Simulation summary

| Formula | Symmetry | Functional | Density [g/cm³] |
|---|---|---|---|
| EuMnSbF | P4/nmm, tetragonal | DFT (r2SCAN) | 6.75 |